Computed values

- Gd16Si8O37 (P1, triclinic): r2SCAN shear modulus 56 GPa, Young's modulus 144 GPa
- Ba2Hf3O8 (C2/m, monoclinic): r2SCAN shear modulus 42 GPa, Young's modulus 113 GPa
- anti-Ruddlesden-Popper Sr4P2O: r2SCAN+rVV10 shear modulus 38.0 GPa, Young's modulus 93.1 GPa, Poisson ratio 0.22, density 3.90 g/cm³, hydrostatic bulk modulus 56.2 GPa, universal anisotropy index 0.20
- SrLaGd2Cu2TaO10 (P-1, triclinic): r2SCAN+U shear modulus 64 GPa, Young's modulus 167 GPa
- Co7NiP4 (Pm, monoclinic): r2SCAN shear modulus 96.5 GPa, Young's modulus 252 GPa, Poisson ratio 0.30, density 7.75 g/cm³, hydrostatic bulk modulus 209 GPa, universal anisotropy index 0.21
- SrNbO3 (Cmcm, orthorhombic): r2SCAN shear modulus 80.7 GPa, Young's modulus 208 GPa, Poisson ratio 0.29, density 5.58 g/cm³, hydrostatic bulk modulus 163 GPa, universal anisotropy index 0.90
- Ca3AsCl3 (Pm-3m, cubic): r2SCAN+rVV10 shear modulus 29.3 GPa, Young's modulus 71.7 GPa, Poisson ratio 0.22, density 2.68 g/cm³, hydrostatic bulk modulus 43.1 GPa, universal anisotropy index 0.69
- Rb2Si2O5 (C2/c): r2SCAN shear modulus 14 GPa, Young's modulus 36 GPa; vs experimental value: Rb2Si2O5 (amorphous): shear modulus = 13.9 GPa
- SrSc4Pt5 (R-3m, rhombohedral): r2SCAN+rVV10 shear modulus 43 GPa, Young's modulus 111 GPa
- C3H10Mn2N2Se2 (Cmc21, orthorhombic): r2SCAN+rVV10 shear modulus 8.8 GPa, Young's modulus 23.6 GPa, Poisson ratio 0.35, density 2.60 g/cm³, hydrostatic bulk modulus 23.9 GPa, universal anisotropy index 1.3
- CaPr2YZn2 (P21/m, monoclinic): r2SCAN shear modulus 18 GPa, Young's modulus 46 GPa
- Hf3Zr5N8 (R-3m): r2SCAN shear modulus 161 GPa, Young's modulus 403 GPa
- Sc4CoRu2Ga (R-3m, rhombohedral): r2SCAN shear modulus 47.6 GPa, Young's modulus 126 GPa, Poisson ratio 0.32, density 6.35 g/cm³, hydrostatic bulk modulus 120 GPa, universal anisotropy index 0.34
- La8AuGe5 (I-4): r2SCAN shear modulus 21.4 GPa, Young's modulus 56.5 GPa, Poisson ratio 0.32, density 6.73 g/cm³, hydrostatic bulk modulus 52.1 GPa, universal anisotropy index 0.32
- WMoSe4 (P-6m2): r2SCAN+rVV10 shear modulus 34.1 GPa, Young's modulus 83.5 GPa, Poisson ratio 0.22, density 7.97 g/cm³, hydrostatic bulk modulus 37.0 GPa, universal anisotropy index 4.9
- La3ZnO6 (Cmc21, orthorhombic): r2SCAN shear modulus 37 GPa, Young's modulus 99 GPa
- CaScAu2 (P4/mmm, tetragonal): r2SCAN shear modulus 28.4 GPa, Young's modulus 75.8 GPa, Poisson ratio 0.34, density 9.30 g/cm³, hydrostatic bulk modulus 77.4 GPa, universal anisotropy index 0.12
- Ca2In5Ga (I4/mmm, tetragonal): r2SCAN shear modulus 26.5 GPa, Young's modulus 65.8 GPa, Poisson ratio 0.24, density 6.06 g/cm³, hydrostatic bulk modulus 42.9 GPa, universal anisotropy index 0.05
- Mn3F8 (P21/c, monoclinic): r2SCAN+U shear modulus 22 GPa, Young's modulus 55 GPa
- GeV2O7 (P-421m, tetragonal): r2SCAN shear modulus 23 GPa, Young's modulus 59 GPa
- CaAl2O(BO3)2 (R-3c, rhombohedral): r2SCAN shear modulus 39.7 GPa, Young's modulus 106 GPa, Poisson ratio 0.34, density 2.41 g/cm³, hydrostatic bulk modulus 109 GPa, universal anisotropy index 2.3
- BaMn(PO4)2 (P-3, trigonal): r2SCAN+U shear modulus 50.1 GPa, Young's modulus 119 GPa, Poisson ratio 0.19, density 4.17 g/cm³, hydrostatic bulk modulus 63.5 GPa, universal anisotropy index 0.45
- BaIn2Si2 (Cmcm): r2SCAN shear modulus 26.4 GPa, Young's modulus 67.3 GPa, Poisson ratio 0.28, density 5.14 g/cm³, hydrostatic bulk modulus 50.0 GPa, universal anisotropy index 0.26
- PtAu8 (I4/mmm): r2SCAN shear modulus 26.5 GPa, Young's modulus 75.5 GPa, Poisson ratio 0.42, density 19 g/cm³, hydrostatic bulk modulus 166 GPa, universal anisotropy index 0.85
- Ni5Cu2Zn (I4/mmm, tetragonal): r2SCAN shear modulus 75.2 GPa, Young's modulus 200 GPa, Poisson ratio 0.33, density 9.21 g/cm³, hydrostatic bulk modulus 191 GPa, universal anisotropy index 1.7
- EuTl3 (P63/mmc): r2SCAN shear modulus 8 GPa, Young's modulus 22 GPa
- ScCuAl (P-62m): r2SCAN shear modulus 50.0 GPa, Young's modulus 129 GPa, Poisson ratio 0.29, density 4.55 g/cm³, hydrostatic bulk modulus 104 GPa, universal anisotropy index 5.7
- KPrTe2 (R-3m): r2SCAN+rVV10 shear modulus 18.6 GPa, Young's modulus 46.1 GPa, Poisson ratio 0.24, density 4.83 g/cm³, hydrostatic bulk modulus 29.4 GPa, universal anisotropy index 0.99
- CoPtO4 (Fdd2): r2SCAN+U shear modulus 112 GPa, Young's modulus 283 GPa, Poisson ratio 0.26, density 8.96 g/cm³, hydrostatic bulk modulus 191 GPa, universal anisotropy index 2.0
- C8H8Cu3Na2O16 (P-1, triclinic): r2SCAN+rVV10 shear modulus 9.3 GPa, Young's modulus 23.9 GPa, Poisson ratio 0.29, density 2.41 g/cm³, hydrostatic bulk modulus 16.7 GPa, universal anisotropy index 2.1
- CdBeS2 (Pna21, orthorhombic): r2SCAN shear modulus 35 GPa, Young's modulus 90 GPa
- MnHfO3 (R-3): r2SCAN+U shear modulus 58.1 GPa, Young's modulus 156 GPa, Poisson ratio 0.34, density 7.66 g/cm³, hydrostatic bulk modulus 156 GPa, universal anisotropy index 0.67